Simulation summary

LaFeGe3 in I4mm / PBEsol / unit cell volume (Z = 2) 182.8 Å³ / volume per atom 18.28 Å³
InAl2GaP3Sb in Ima2 / HSE06 / conventional cell volume 758.1 Å³ / number of formula units Z 4 / volume per atom 23.69 Å³
Cd5SSe3Te in R3m / PET-MAD-S 1.6 (machine-learned potential) / conventional cell volume (hexagonal axes) 878.9 Å³ / number of formula units Z 3
C1 In1 V2 in #194 / r²SCAN / unit cell volume (8 atoms) 105.8 Å³